Computed values

| compound | symmetry | functional | percent change of axes for 1 percent of volume (a) | percent change of axes for 1 percent of volume (c) |
|---|---|---|---|---|
| ordered CoGa0.75Al0.25 | P4/mmm | DFT (r2SCAN) | 0.36 | 0.27 |
| cristobalite-like GeSe2 | I-42d | r2SCAN+rVV10 | 0.66 | -0.32 |